- Zn4Se3O (space group Amm2): GGA-PBE conventional cell volume (16 atoms) 341.7 Å³, volume per atom 21.36 Å³
- Cs2HgI (space group Cmcm, no. 63): r²SCAN conventional cell volume (16 atoms) 906.4 Å³
- CuUI6 (space group C2, no. 5): r2SCAN+U+rVV10 conventional cell volume 624.8 Å³, number of formula units Z 2
- LiB4F13 (space group P1, no. 1): r²SCAN conventional cell volume (18 atoms) 210.8 Å³, volume per atom 11.71 Å³
- ordered Cd0.75Hg0.25Se (space group Cmmm, no. 65): PET-OMat-S (machine-learned potential) conventional cell volume 390.5 Å³, number of atoms in the cell 16
- Cu2AsO4 (space group I-42m): r²SCAN conventional cell volume 173.9 Å³, number of atoms in the cell 14
- KScPb2O6 (space group Amm2, no. 38): GGA-PBEsol conventional cell volume (20 atoms) 306.5 Å³
- La5YMo2O12 (space group P1, no. 1): HSE (remark: not the ground state) conventional cell volume (Z = 1) 317.3 Å³, volume per atom 15.87 Å³
- TaNbWMo (space group F-43m, no. 216): PET-OMat-S (machine-learned potential) conventional cell volume (16 atoms) 272.1 Å³, volume per atom 17.00 Å³
- (S4)(AsF6)2 (space group P-1, no. 2): r2SCAN+D4 conventional cell volume 305.1 Å³, number of atoms in the cell 18, volume per atom 16.95 Å³
- alpha-Sr: GGA-PBEsol conventional cell volume (4 atoms) 207.6 Å³
- MnP-type CoP: OFR2 conventional cell volume (8 atoms) 89.84 Å³
- PbCd3Se3Te (space group Pmm2): r²SCAN conventional cell volume (8 atoms) 264.0 Å³, volume per atom 33.01 Å³
- Lu3As5O12 (space group P1): HSE conventional cell volume (40 atoms) 572.0 Å³, volume per atom 14.30 Å³
- Ba2Sr4ZrO8 (space group I4/mmm): SevenNet-0 (machine-learned potential) conventional cell volume (30 atoms) 574.0 Å³, volume per atom 19.13 Å³
- Mn7ZnN2 (space group P4/mmm): r2SCAN+rVV10 conventional cell volume 120.3 Å³, number of atoms in the cell 10, volume per atom 12.03 Å³